Na3LaPu2Se6 [C2/m]; r²SCAN+rVV10; energy above the hull (EAH): 1 meV per atom; atomisation energy per atom: 4.45 eV atom⁻¹; ρ: 6.01 g/cm3; SOC-corrected formation energy: -1.832 eV atom⁻¹
trinickel boride(001) slab [No. 62], B termination above Ni; r2SCAN meta-GGA; mean of the two principal surface stresses (tension positive): 1.5 N/m
Co2GeNiSi [No. 187], at 3 GPa; GGA-PBEsol; DOS within ~0.2 eV of E_F: 0.880 states/eV per atom; intraband plasma frequency ω_p (isotropic average): 4.123 eV; Drude ħω_p (ab-plane component): 4.520 eV; Drude plasma energy ħω_p along the c axis: 3.182 eV; product of resistivity and electron mean free path, averaged over directions: 10.89 10⁻¹⁶ Ω m²; ab-plane ρ × λ: 9.454 10⁻¹⁶ Ω m²
Al3As3GaSb [No. 160]; vdW-DF-cx (remark: doubtful: it includes the strain energy of another functional's geometry); E_f: -0.4 eV atom⁻¹
Ba2LuAuO6 [Fm-3m]; r²SCAN shifted to the HSE06 gap; refractive index n (λ → ∞): 2.33; high-frequency dielectric constant: 5.42; refractive index n (λ = 589 nm): 2.47; Abbe's number: 11; direct optical absorption onset E_onset at 1 μm⁻¹: 3.29 eV; computed absorption onset energy minus bandgap: 0.16 eV
largely disordered Ir3Sr on amorphous ZrO2 with 4.5 O/nm² between them; r²SCAN with HSE06 band edges (remark: a learned potential made the glass; doubtful); Schottky barrier to the valence band: 3.65 eV
CdI4Li2 [No. 82]; r²SCAN+rVV10; valence-band hole effective mass within the ab plane: 1.3 m0; hole effective mass along the c axis: 1.5 m0
GeLa2Pt [No. 38]; r2SCAN meta-GGA; E_f: -1.1 eV atom⁻¹
Fe5Sb4 [No. 44]; r2SCAN meta-GGA; magnetisation μ_0M: 0.89 T; spin polarization at E_F: 27 %
PbBrF(001) [P4/nmm]/Al4C3(0001) [R-3m] interface; r²SCAN+rVV10 with HSE06 band edges; VBM of PbBrF relative to Al4C3: -2.96 eV; CBM of PbBrF relative to Al4C3: -1.85 eV
CO5Sr3 [No. 140], sodium atom occupying a strontium lattice site, 8h position, fractional coordinates 0.18, 0.68, 0, optimal growth conditions for forming this defect; r²SCAN with HSE06 band edges (remark: further charges may be stable); E_form (E_F at midgap): -1.32 eV
CuNiZn2 [No. 65]; r2SCAN meta-GGA; ε_1 at 633 nm: -7.3; imaginary dielectric function ε_2(633 nm): 14